At the DFT-r2SCAN level, Ca5SrZn6 in Cmmm, orthorhombic shows a unit cell volume (Z = 2) of 605.0 Å³.